TlSrGaF6 in P312 by r2SCAN meta-GGA → ΔE_hull 78 meV per atom, cohesive energy Ec 4.43 eV atom⁻¹, ρ_calc 4.71 g/cm^3, formation energy with SOC -3.070 eV atom⁻¹
C24H30N2O6 in P1 by r2SCAN+rVV10 → nearest-neighbour H–O distance 0.98 Å, nearest-neighbour H–N distance 1.01 Å, nearest-neighbour C–H distance 1.08 Å, nearest-neighbour C–O distance 1.21 Å, nearest-neighbour C–N distance 1.28 Å, NN C–C separation 1.38 Å
CaAl2O4(001) in P21/m, Ca termination above 2 O, from the bulk band edges by r2SCAN meta-GGA → surface electron affinity (EA) -2.6 eV
ordered Zr0.25Ti0.75 in Cmcm by r2SCAN meta-GGA → calculated energy gap 0.0 eV [lab value: Zr0.25Ti0.75 (alloy, α (hcp), P63/mmc): band gap 0 eV (a metal, no gap)]